MnFe<sub>5</sub>Ni<sub>2</sub> (#139) by SOGGA => magnetization M 2.09 μ_B/atom
SrAuSi<sub>3</sub> (#107) by r2SCAN => optical reflectivity R at 450 nm 54 %, optical reflectivity R at 550 nm 55 %, optical reflectivity R at 633 nm 51 %, optical reflectivity R at 650 nm 50 %
CsAgTcCl<sub>6</sub> (#163) by r2SCAN+rVV10 => calculated bandgap 1.50 eV
Cu2HgSiS4 (I-42m) by r2SCAN => formation energy relative to the convex hull 0.0 meV atom⁻¹, atomisation energy per atom 3.59 eV/atom, D<sub>calc</sub> 5.23 g/cm^3, E<sub>form</sub> (SOC) -0.497 eV/atom; vs experimental value: Cu2HgSiS4 (wurtz-stannite, Pmn21): density 5.218 g/cm³ (300 K, X-ray)